Calculated properties

tetragonal In2PdRh in P4/mmm was studied in PET-OMat-S (machine-learned potential), where its shear modulus (Hill average) equals 35.72 GPa, its Young's modulus (Hill average) equals 97.89 GPa, its elastic constant C11 equals 161.4 GPa, its elastic constant C12 equals 97.52 GPa, its elastic constant C13 equals 117.5 GPa and its elastic constant C33 equals 142.5 GPa. Within PET-OMat-S (machine-learned potential), AlB2P2As in I-4m2 is found to have a shear modulus (Hill average) of 83.02 GPa, a Young's modulus (Hill average) of 201.5 GPa, an elastic constant C11 of 229.6 GPa, an elastic constant C12 of 35.91 GPa, an elastic constant C13 of 73.01 GPa and an elastic constant C33 of 236.8 GPa. Within SevenNet-0 (machine-learned potential), trigonal N4Sc2Ti3 in P-3m1 is found to have a shear modulus (Hill average) of 83.42 GPa, a Young's modulus (Hill average) of 210.7 GPa, an elastic constant C11 of 300.5 GPa, an elastic constant C12 of 106.9 GPa, an elastic constant C13 of 73.26 GPa and an elastic constant C33 of 240.3 GPa. Within MACE-MPA-0 (machine-learned potential), tetragonal AgPbZr in I4/mmm is found to have a shear modulus (Hill average) of 30.99 GPa, a Young's modulus (Hill average) of 83.79 GPa, an elastic constant C11 of 130.1 GPa, an elastic constant C12 of 93.03 GPa, an elastic constant C13 of 60.78 GPa and an elastic constant C33 of 158.3 GPa. Within PET-OMat-S (machine-learned potential), CsYMnCl6 in P-31c is found to have a shear modulus (Hill average) of 5.83 GPa, a Young's modulus (Hill average) of 15.34 GPa, a highest zone-centre vibration of the computed cell of 285.9 cm⁻¹, an energy relative to the P312 order of -0.076 meV/atom, a Poisson's ratio (Hill average) of 0.316 and a longitudinal speed of sound in a polycrystal of 2.895 km/s. tetragonal Al5Ir2Nb in I4/mmm (lattice fixed to that of NbNi2Al5) was studied in MACE-MPA-0 (machine-learned potential), where its shear modulus (Hill average) equals 116.4 GPa, its Young's modulus (Hill average) equals 301.3 GPa, its elastic constant C11 equals 368.4 GPa, its elastic constant C12 equals 190.3 GPa, its elastic constant C13 equals 184.5 GPa and its elastic constant C33 equals 344.5 GPa. Within GFN1-xTB (tight binding), lonsdaleite (C) is found to have a shear modulus (Hill average) of 513.4 GPa, a Young's modulus (Hill average) of 1164 GPa, an elastic constant C11 of 1258 GPa, an elastic constant C12 of 215.1 GPa, an elastic constant C13 of 94.79 GPa and an elastic constant C33 of 1437 GPa. In the lab, C (diamond, Fd-3m) shows a shear modulus of 535 GPa (isotropic average) and a Young's modulus of 1141 GPa (natural diamond). Within PET-OMat-S (machine-learned potential), cubic LiPbRhZr in F-43m is found to have a shear modulus (Hill average) of 51.26 GPa, a Young's modulus (Hill average) of 133.4 GPa, an elastic constant C11 of 156.8 GPa, an elastic constant C12 of 89.48 GPa, an elastic constant C44 of 67.92 GPa and a Poisson's ratio (Hill average) of 0.301. trigonal AlGaIn6N8 in P3m1 was studied in GFN1-xTB (tight binding), where its shear modulus (Hill average) equals 32.97 GPa, its Young's modulus (Hill average) equals 87.20 GPa, its elastic constant C11 equals 130.0 GPa, its elastic constant C12 equals 60.41 GPa, its elastic constant C13 equals 52.57 GPa and its elastic constant C33 equals 145.2 GPa. Within MACE-MPA-0 (machine-learned potential), cubic FeTi3 in Pm-3n is found to have a shear modulus (Hill average) of 27.57 GPa, a Young's modulus (Hill average) of 77.27 GPa, an elastic constant C11 of 171.3 GPa, an elastic constant C12 of 109.6 GPa, an elastic constant C44 of 25.59 GPa and a highest zone-centre vibration of the computed cell of 277.9 cm⁻¹. Within DFT-r2SCAN, tetragonal CrCu2NZn in P4/mmm (remark: doubtful) is found to have a shear modulus (Hill average) of 58.03 GPa, a Young's modulus (Hill average) of 152.7 GPa, an elastic constant C11 of 233.4 GPa, an elastic constant C12 of 85.51 GPa, an elastic constant C13 of 98.16 GPa and an elastic constant C33 of 212.7 GPa. trigonal As4BIn5Sb2 in P3m1 was studied in PET-OMAD-S (machine-learned potential), where its shear modulus (Hill average) equals 17.10 GPa, its Young's modulus (Hill average) equals 46.22 GPa, its elastic constant C11 equals 68.58 GPa, its elastic constant C12 equals 44.38 GPa, its elastic constant C13 equals 34.68 GPa and its elastic constant C33 equals 106.8 GPa. SrLiTeF in P4/nmm was studied in PBEsol+D3, where its shear modulus (Hill average) equals 28.01 GPa, its Young's modulus (Hill average) equals 70.08 GPa, its elastic constant C11 equals 92.26 GPa, its elastic constant C12 equals 19.12 GPa and its elastic constant C13 equals 34.35 GPa. tetragonal AgCo2Cu in I-4m2 was studied in SevenNet-l3i5 (machine-learned potential), where its shear modulus (Hill average) equals 48.75 GPa, its Young's modulus (Hill average) equals 132.1 GPa, its highest zone-centre vibration of the computed cell equals 298.1 cm⁻¹, its energy relative to the P4mm order equals -5.906 meV/atom, its Poisson's ratio (Hill average) equals 0.355 and its longitudinal speed of sound in a polycrystal equals 4.858 km/s. orthorhombic Al4Co4Rh2Ru2TaTi3 in Fmm2 was studied in PET-OMat-S (machine-learned potential), where its shear modulus (Hill average) equals 81.02 GPa, its Young's modulus (Hill average) equals 213.1 GPa, its highest zone-centre vibration of the computed cell equals 362.6 cm⁻¹, its energy of mixing from Ti2RuRhCo2Al2 and Ta2RuRhCo2Al2 in the P-4m2 structure equals 0.542 meV/atom, its Poisson's ratio (Hill average) equals 0.315 and its longitudinal speed of sound in a polycrystal equals 6.029 km/s. Within DFT-PBEsol, trigonal LaO6PbSb in P312 is found to have a shear modulus (Hill average) of 48.68 GPa, a Young's modulus (Hill average) of 129.4 GPa, an elastic constant C11 of 223.4 GPa, an elastic constant C12 of 123.4 GPa and an elastic constant C13 of 89.33 GPa. tetragonal CoSiTa4 in P4/mcc was studied in SevenNet-l3i5 (machine-learned potential), where its shear modulus (Hill average) equals 44.15 GPa, its Young's modulus (Hill average) equals 123.0 GPa, its elastic constant C11 equals 248.3 GPa, its elastic constant C12 equals 172.3 GPa, its elastic constant C13 equals 157.3 GPa and its elastic constant C33 equals 256.2 GPa. Within MACE-MPA-0+D3(BJ) (machine-learned potential), Ag2InScO4 in P-3m1 is found to have a shear modulus (Hill average) of 30.21 GPa, a Young's modulus (Hill average) of 83.24 GPa, an elastic constant C11 of 169.9 GPa, an elastic constant C12 of 62.60 GPa, an elastic constant C13 of 71.81 GPa and an elastic constant C33 of 305.8 GPa. Lu2BrClI4 in Pm was studied in PET-OMat-S+D3(BJ) (machine-learned potential), where its shear modulus (Hill average) equals 8.02 GPa, its Young's modulus (Hill average) equals 20.37 GPa, its highest zone-centre vibration of the computed cell equals 215.0 cm⁻¹, its energy of mixing from LuBrI2 and LuClI2 in the P21/m structure equals 3.417 meV/atom and its Poisson's ratio (Hill average) equals 0.269. rhombohedral CdMg2S2Se in R3m was studied in PET-OMAD-S (machine-learned potential), where its shear modulus (Hill average) equals 15.94 GPa, its Young's modulus (Hill average) equals 43.48 GPa, its elastic constant C11 equals 76.17 GPa, its elastic constant C12 equals 44.86 GPa, its elastic constant C13 equals 38.57 GPa and its elastic constant C33 equals 82.91 GPa. Within MACE-MPA-0 (machine-learned potential), trigonal HfLaO6P in P312 is found to have a shear modulus (Hill average) of 58.17 GPa, a Young's modulus (Hill average) of 153.1 GPa, an elastic constant C11 of 240.6 GPa, an elastic constant C12 of 118.2 GPa, an elastic constant C13 of 84.21 GPa and an elastic constant C33 of 202.5 GPa. Within PET-OMat-S (machine-learned potential), monoclinic Al7Fe2NiRu4 in C2/m is found to have a shear modulus (Hill average) of 95.18 GPa, a Young's modulus (Hill average) of 242.6 GPa, a Poisson's ratio (Hill average) of 0.274, a longitudinal speed of sound in a polycrystal of 6.622 km/s, a transverse speed of sound in a polycrystal of 3.693 km/s and an elastic Debye temperature of 520.9 K. Within MACE-MPA-0 (machine-learned potential), CrTi3C2N2 in P3m1 is found to have a shear modulus (Hill average) of 111.7 GPa, a Young's modulus (Hill average) of 293.6 GPa, an elastic constant C11 of 457.1 GPa, an elastic constant C12 of 140.0 GPa, an elastic constant C13 of 171.3 GPa and an elastic constant C33 of 494.5 GPa. Within PET-OMat-S (machine-learned potential), tetragonal Ag2BeGeSe4 in I-4 is found to have a shear modulus (Hill average) of 19.34 GPa, a Young's modulus (Hill average) of 51.73 GPa, an elastic constant C11 of 75.85 GPa, an elastic constant C12 of 46.12 GPa, an elastic constant C13 of 43.97 GPa and an elastic constant C33 of 61.57 GPa. Within MACE-MPA-0 (machine-learned potential), NbCo2NiSi5 in P3m1 is found to have a shear modulus (Hill average) of 61.49 GPa, a Young's modulus (Hill average) of 165.1 GPa, an elastic constant C11 of 256.4 GPa, an elastic constant C12 of 119.0 GPa, an elastic constant C13 of 138.3 GPa and an elastic constant C33 of 270.9 GPa. Within MACE-MPA-0 (machine-learned potential), MgHg3O4 in I4/mmm is found to have a shear modulus (Hill average) of 23.70 GPa, a Young's modulus (Hill average) of 66.01 GPa, an elastic constant C11 of 154.5 GPa, an elastic constant C12 of 136.5 GPa, an elastic constant C13 of 89.04 GPa and an elastic constant C33 of 90.75 GPa. Within PET-MAD-S 1.6 (machine-learned potential), tetragonal HfSnZr in P4/nmm is found to have a shear modulus (Hill average) of 48.37 GPa, a Young's modulus (Hill average) of 125.8 GPa, an elastic constant C11 of 131.7 GPa, an elastic constant C12 of 95.96 GPa, an elastic constant C13 of 70.67 GPa and an elastic constant C33 of 217.8 GPa. Within MACE-MPA-0 (machine-learned potential), tetragonal Ge2Mo5Zr in P-4m2 is found to have a shear modulus (Hill average) of 91.11 GPa, a Young's modulus (Hill average) of 242.1 GPa, an elastic constant C11 of 418.3 GPa, an elastic constant C12 of 158.7 GPa, an elastic constant C13 of 152.2 GPa and an elastic constant C33 of 363.8 GPa. monoclinic BiLuO8SbY in C2 was studied in SevenNet-0 (machine-learned potential), where its shear modulus (Hill average) equals 58.84 GPa, its Young's modulus (Hill average) equals 153.4 GPa, its highest zone-centre vibration of the computed cell equals 636.2 cm⁻¹, its energy of mixing from YLuBi2O8 and YLuSb2O8 in the C2 structure equals 13.71 meV/atom, its Poisson's ratio (Hill average) equals 0.303 and its longitudinal speed of sound in a polycrystal equals 5.212 km/s. tetragonal GaPd3Sr in P4/nmm was studied in MACE-MPA-0 (machine-learned potential), where its shear modulus (Hill average) equals 27.09 GPa, its Young's modulus (Hill average) equals 72.82 GPa, its elastic constant C11 equals 93.27 GPa, its elastic constant C12 equals 55.29 GPa, its elastic constant C13 equals 75.63 GPa and its elastic constant C33 equals 133.7 GPa. Within PET-OMat-S (machine-learned potential), tetragonal Rh2RuTi3 in P4/mmm is found to have a shear modulus (Hill average) of 37.56 GPa, a Young's modulus (Hill average) of 105.6 GPa, an elastic constant C11 of 206.8 GPa, an elastic constant C12 of 187.2 GPa, an elastic constant C13 of 161.2 GPa and an elastic constant C33 of 244.1 GPa. Sn5Si3 in Pm was studied in MACE-MPA-0 (machine-learned potential), where its shear modulus (Hill average) equals 22.44 GPa, its Young's modulus (Hill average) equals 59.53 GPa, its Poisson's ratio (Hill average) equals 0.326, its Vickers hardness (empirical estimate) equals 3.389 GPa, its longitudinal speed of sound in a polycrystal equals 4.245 km/s and its transverse speed of sound in a polycrystal equals 2.155 km/s.